{"compound": "AuBiMg2", "space_group": "P4/mmm, tetragonal", "method": "HSE", "calculated fundamental gap including spin–orbit effects [eV]": 0.00}
{"compound": "Sr0.917Ca0.083Ta2O6", "space_group": "Pnma, orthorhombic", "system": "random solid solution", "method": "HSE", "calculated fundamental gap including spin–orbit effects [eV]": 4.85, "calculated band gap bowing parameter [eV]": 0.05}
{"compound": "Au4Sb2Te3", "space_group": "C2/m, monoclinic", "method": "HSE", "calculated fundamental gap including spin–orbit effects [eV]": 0.00}
{"compound": "plutonium phosphide", "space_group": "Fm-3m, cubic", "method": "r²SCAN", "calculated fundamental gap including spin–orbit effects [eV]": 0.00, "experimental value": "band gap 0 eV (a metal, no gap)"}